Computed values

1. Cs2La2Ti3O10 [I4/mmm], (001) surface: r2SCAN+U surface ionization potential 2.9 eV
2. Ca2MgZn [P4/mmm]: r²SCAN interband contribution to ε2 at 3 eV 5.0, interband contribution to ε2 at 5 eV 2.7
3. trigonal RbKPtC2 [P3m1]: HSE calculated bandgap 1.8 eV
4. monoclinic Mn5W [C2/m]: r²SCAN (remark: doubtful: it includes the strain energy of another functional's geometry) ΔEf 0.4 eV per atom
5. orthorhombic Co2C [Pnnm]: r²SCAN magnetization M 0.0 μB per atom
6. Mg14CrCu [P-6m2]: r²SCAN V/N 21 Å3/atom
7. rhombohedral CuTi3S6 [R-3]: r²SCAN compression modulus 69 GPa
8. tetragonal Sc2MgNbC [P4/mmm]: r²SCAN occupation n_3d per Sc atom 1.9, Sc 3d-band center vs. EF (occupied states) -1.54 eV, occupation n_4d per Nb atom 4.4, Nb 4d-band center vs. EF (occupied states) -1.66 eV, occupation n_2p per C atom 3.5, C 2p-band center vs. EF (occupied states) -2.97 eV
9. hexagonal Hf6Sn2P [P-62m]: r²SCAN optical reflectivity R at 450 nm 46 %, optical reflectivity R at 550 nm 60 %, optical reflectivity R at 633 nm 53 %, optical reflectivity R at 650 nm 54 %
10. trigonal Sr3Se2S [P-3m1], (10-11) surface plane, outermost layer half a layer of S, subsurface Sr, from the bulk band edges: r2SCAN+rVV10 CBM depth below vacuum 2.5 eV
11. rhombohedral Eu2TeI2 [R-3m]: r2SCAN+rVV10 magnetization 0.82 T
12. Rb2TcH9 [P-62m]: r2SCAN + spin-orbit coupling r²SCAN energy gap with spin-orbit interaction 5.29 eV
13. trigonal MgCdSSe [P3m1], under 1 GPa pressure: GGA-PBEsol wavenumber of the lowest-lying optical phonon at the Brillouin zone centre (negative if imaginary) 25.79 cm^-1
14. Cs2TlBiSe3 [P213]: r2SCAN+rVV10 weighted surface energy of the Wulff shape 0.26 J/m², energy of formation of a 5 nm nanocrystal -0.811 eV per atom
15. rhombohedral MgCd4S5 [R3m], S-on-Cd antisite defect (S_Cd), 3a (0, 0, 0.4): r2SCAN+rVV10 with HSE06 band edges PL FWHM (300 K, hole capture, initial charge -2) 0.36 eV
16. orthorhombic CaYCuSeS2 [Cmcm], holes: HSE06 + spin-orbit coupling Seebeck coefficient α for a doping density of 1e+18/cm³ at room temperature 529 μV K⁻¹, Seebeck coefficient α for a doping density of 1e+19/cm³ at room temperature 336 μV K⁻¹, Seebeck coefficient α for a doping density of 1e+20/cm³ at room temperature 173 μV K⁻¹, Seebeck coefficient α for a doping density of 1e+21/cm³ at room temperature 59 μV K⁻¹
17. Li2ScPuTe4 [P2/m]: r2SCAN+rVV10 hole effective mass along c 0.24 m_0, hole mass along the b-axis 0.69 m_0, hole effective mass perpendicular to the bc plane 1.7 m_0
18. cubic Mo4Co4SiGe3 [P-43m]: PET-OMat-S (machine-learned potential) compression modulus 174 GPa
19. amorphous Zr53Ta35Y12 oxide: r2SCAN+rVV10 (remark: a learned potential made the glass) average Born effective charge of O -2.50 e, average Born effective charge of Ta 5.85 e, average Born effective charge of Y 4.05 e, average Born effective charge of Zr 5.20 e
20. rhombohedral Ni5P6TeO24 [R3]: r2SCAN+U shifted to the HSE06 gap ordinary index no at 589 nm (E ⊥ c) 1.49, refractive index along the c axis at 589 nm 1.55
21. monoclinic Bi10Mo3O24 [C2]: r²SCAN root-mean-square displacement of bismuth atoms along a at 298 K 0.094 angstrom, u_rms(Bi) along b at 298 K 0.092 angstrom, rms vibrational amplitude of bismuth in the c direction at 298 K 0.097 angstrom, root-mean-square displacement of molybdenum atoms along a at 298 K 0.111 angstrom, u_rms(Mo) along b at 298 K 0.106 angstrom, rms vibrational amplitude of molybdenum in the c direction at 298 K 0.090 angstrom
22. orthorhombic MgP2 [Pna21]: HISS+SOC calculated bandgap 2.3 eV
23. rhombohedral Sb2SiTe4 [R-3m]: r2SCAN+rVV10 occupation n_5s per Sb atom 1.9, band center ε_5s − E_VBM of occupied Sb states -9.38 eV, occupation n_5p per Sb atom 2.8, band center ε_5p − E_VBM of occupied Sb states -4.29 eV, occupation n_3p per Si atom 2.2, occupation n_5s per Te atom 1.8
24. monoclinic Ti4Ni2Ga5 [P2/m]: r²SCAN intraband plasma frequency 2.57 eV, root-mean-square Fermi velocity 2.96 ×10⁵ m/s, product of resistivity and mean free path 24.0 ×10⁻¹⁶ Ω m², minimum plasma energy ħω_p 1.73 eV, plasma frequency along the direction where it is highest 3.59 eV, resistivity scaling figure of merit ρλ for the best axis 13.0 ×10⁻¹⁶ Ω m²
25. YSc4AlN6 [Pmmm], Ti substituting for Sc (site 2 of 2), 1 in 8: r²SCAN lattice parameter along the a axis 3.142 angstrom, b 4.544 angstrom, lattice constant c 9.510 angstrom, ⟨dNN⟩ (dopant site, 6-fold coordination) 2.144 angstrom, volumetric strain based on volume per atom -2.021 %
26. Y8Pd2Zn [C2/m]: r²SCAN Y-4d N(EF) per eV per Y atom 1.04, Pd-4d N(EF) per eV per Pd atom 0.19, Zn-3d N(EF) per eV per Zn atom 0.018
27. VCu [P21/m]: r²SCAN principal EFG component Vzz at the V site 1.32 ×10²¹ V/m², electric field gradient asymmetry η at the vanadium nucleus 0.22, magnitude of CQ(V) 1.65 MHz, frequency of the uppermost V NQR line 0.353 MHz, principal EFG component Vzz at the Cu site -0.70 ×10²¹ V/m², electric field gradient asymmetry η at the copper nucleus 0.81
28. tetragonal TiNi14Al [P4/mmm]: r²SCAN average Bader charge of Ti 1.43 e, average Bader charge of Ni -0.25 e, average Bader charge of Al 2.07 e
29. monoclinic C18H14N2O [C2/c]: r2SCAN+rVV10 occupation n_2p per N atom 3.5, band center ε_2p − E_VBM of occupied N states -3.76 eV
30. hexagonal ZnTe [P63mc], Zn-on-Te antisite defect (Zn_Te), on the 2b lattice site, (x, y, z) = (1/3, 2/3, 0.22): HSE E(+/2+) - E_VBM 0.79 eV, E_CBM - E(+/2+) 1.54 eV, E(0/+) - E_VBM 0.86 eV, E_CBM - E(0/+) 1.47 eV, E(-/0) - E_VBM 1.56 eV, E_CBM - E(-/0) 0.76 eV
31. orthorhombic Sc3RhC4 [Immm], (001) surface plane, outermost layer Sc, subsurface 2 C: r²SCAN isotropic surface stress f (tensile positive) 2.1 N/m
32. Zr3C2Te [R-3m]: r²SCAN V/N 18 Å3/atom